We ran r²SCAN on Co₂Fe₈GeSn [I4/mmm, #139] and found that its frequency of the lowest Γ-point optical mode (negative values denote imaginary frequencies) is 98.50 1/cm.
When OS₃Si₂ [C2, #5] (+3% (010) biaxial strain) is calculated with HSE12s, the frequency of the lowest Γ-point optical mode (negative values denote imaginary frequencies) is 96.52 1/cm.